DFT results

We ran a search for other structures (r2SCAN, from learned potentials' guesses) on CuCrTeO6 (P42nm) and found that its height above the crystal of the lowest other structure that a search finds is 33 meV per atom. When holes in BaBiO(BO3) (Pnma) is calculated with r2SCAN with spin–orbit coupling (remark: The holes are so heavy that they may hop rather than move in bands, which the calculation assumes), the Seebeck coefficient at 900 K (doping 1e+18 per cm³) is 857 μV/K, the Seebeck coefficient at 900 K (doping 1e+19 per cm³) is 659 μV/K, the Seebeck coefficient at 900 K (doping 1e+20 per cm³) is 460 μV/K and the Seebeck coefficient at 900 K (doping 1e+21 per cm³) is 262 μV/K. We ran r2SCAN+rVV10 and HSE06 on monoclinic C10H10Br4MnN2 (C2/c, no. 15) and found that its static dielectric constant is 6. We ran DFT-r2SCAN on GdNi2B2C (I4/mmm) and found that its mean Bader charge (Gd) is 1.72 e, its mean Bader charge (Ni) is -0.13 e, its mean Bader charge (B) is 0.48 e and its mean Bader charge (C) is -2.42 e. When Ruddlesden-Popper Ba3Zr2S7 (I4/mmm, no. 139) is calculated with r2SCAN+rVV10, the distance to the next valence band is 0.01 eV. When hexagonal Sr2CuZn2P3 (P63/mmc, no. 194) is calculated with DFT-r2SCAN, the mean electron effective mass is 0.56 electron masses. We ran r2SCAN with HSE06 band edges on antisite Ga on the Ge sublattice (Ga(Ge)) in monoclinic SrGa2Ge2O8 (P21/c, no. 14) (site 4e at 0.06 0.08 0.74) and found that its emission width at 300 K (electron capture at charge 0) is 0.69 eV. We ran DFT-r2SCAN on ThNiSn (F-43m) (at 600 K) and found that its frequency below which heat is carried in 100 nm grains (50%) is 69 cm-1 and its frequency below which heat is carried in 100 nm grains (90%) is 107 cm-1.